First-principles data

YbTaH7 (P21/m) by DFT-r2SCAN → Bader volume averaged over Yb sites 16.3 Å³, Bader volume averaged over Ta sites 11.4 Å³, Bader volume averaged over H sites 7.6 Å³
AgLaCaGe (#216) by DFT-r2SCAN → Bader volume averaged over Ca sites 14.7 Å³, Bader volume averaged over La sites 24.0 Å³, Bader volume averaged over Ag sites 29.6 Å³, Bader volume averaged over Ge sites 34.4 Å³
PtRh2Ru3 (#12) by DFT-r2SCAN → Bader volume averaged over Ru sites 13.3 Å³, Bader volume averaged over Rh sites 13.7 Å³, Bader volume averaged over Pt sites 15.9 Å³
HgAu4P10 (#160) by DFT-r2SCAN → Bader volume averaged over Au sites 22.6 Å³, Bader volume averaged over Hg sites 21.6 Å³, Bader volume averaged over P sites 17.9 Å³
Sc2Pt9Ge (P4/mmm) by DFT-r2SCAN → Bader volume averaged over Sc sites 9.0 Å³, Bader volume averaged over Pt sites 17.4 Å³, Bader volume averaged over Ge sites 12.1 Å³
W3Mo4Cr (P4/mmm) by DFT-r2SCAN → Bader volume averaged over W sites 16.4 Å³, Bader volume averaged over Mo sites 15.3 Å³, Bader volume averaged over Cr sites 11.9 Å³
TbRbTe2 (#166) by r2SCAN+rVV10 → Bader volume averaged over Rb sites 29.6 Å³, Bader volume averaged over Tb sites 18.5 Å³, Bader volume averaged over Te sites 49.7 Å³
YPbLiCl6 (#163) by r2SCAN+rVV10 → Bader volume averaged over Li sites 3.6 Å³, Bader volume averaged over Pb sites 24.2 Å³, Bader volume averaged over Y sites 13.9 Å³, Bader volume averaged over Cl sites 32.5 Å³
Co2Ti3V(PO4)6 (P1) by r2SCAN+U → Bader volume averaged over Co sites 11.1 Å³, Bader volume averaged over Ti sites 7.0 Å³, Bader volume averaged over V sites 7.7 Å³, Bader volume averaged over P sites 2.8 Å³, Bader volume averaged over O sites 15.2 Å³
C8H8BrN3O2S (#2) by r2SCAN+rVV10 → Bader volume averaged over C sites 9.2 Å³, Bader volume averaged over H sites 4.1 Å³, Bader volume averaged over O sites 16.8 Å³, Bader volume averaged over N sites 13.2 Å³, Bader volume averaged over S sites 31.1 Å³, Bader volume averaged over Br sites 35.8 Å³
Mn2TbBaO5 (#129) by r2SCAN+U → Bader volume averaged over Ba sites 22.3 Å³, Bader volume averaged over Tb sites 13.4 Å³, Bader volume averaged over Mn sites 9.4 Å³, Bader volume averaged over O sites 12.7 Å³
Sr4OBr6 (#186) by r2SCAN+rVV10 → Bader volume averaged over Sr sites 18.8 Å³, Bader volume averaged over O sites 17.0 Å³, Bader volume averaged over Br sites 36.9 Å³
Ga8Fe4Y (#139) by DFT-r2SCAN → Bader volume averaged over Y sites 15.2 Å³, Bader volume averaged over Fe sites 13.1 Å³, Bader volume averaged over Ga sites 15.6 Å³
ZnIrHf2 (#11) by DFT-r2SCAN → Bader volume averaged over Hf sites 14.4 Å³, Bader volume averaged over Ir sites 26.1 Å³, Bader volume averaged over Zn sites 17.9 Å³
CoMgLa2Sr (#123) by DFT-r2SCAN → Bader volume averaged over Sr sites 27.6 Å³, Bader volume averaged over La sites 34.3 Å³, Bader volume averaged over Mg sites 20.6 Å³, Bader volume averaged over Co sites 39.5 Å³
Sr2PdCu4Ge3 (P-4m2) by DFT-r2SCAN → Bader volume averaged over Sr sites 17.8 Å³, Bader volume averaged over Pd sites 20.7 Å³, Bader volume averaged over Cu sites 15.8 Å³, Bader volume averaged over Ge sites 21.3 Å³